First-principles data

GW (G0W0 from HSE06) run on CaAs in P-62m finished: calculated minimum direct energy gap = 2.01 eV, quasiparticle residue at the top of the valence band = 0.78, Z factor at the conduction band edge = 0.79
HSE06 run on InBiO3 in Pnma, no. 62 finished: calculated minimum direct energy gap = 3.26 eV